First-principles data

With r²SCAN, we obtain for Ga3Pt4MnY2 (P-4m2) a magnetic moment of 0.0 μ_B/atom. Calculations on TiY4F16 (P21) with r2SCAN+rVV10 yield a magnetic moment of 0.0 μ_B/atom. Calculations on MnFrSb (P4/nmm) with HSE yield a magnetic moment of 0.0 μ_B/atom.